Calculated properties

formula	theory	remark	VBO [eV]	conduction band offset (CBO) [eV]
Ga4AsSb3 on GaIn3As4 at +0.6% strain, anion first	VASP (PBE)	positive if it keeps its carrier in the second material	-0.441	0.434